DFT-r2SCAN run on Sc4Co2Ru in R-3m finished: enthalpy of formation = -0.22 eV atom⁻¹
DFT-r2SCAN run on cubic Ca6SbO8 in Fm-3m, cubic finished: elastic modulus c11 = 194 GPa, elastic modulus c12 = 58.9 GPa, elastic modulus c44 = 66.3 GPa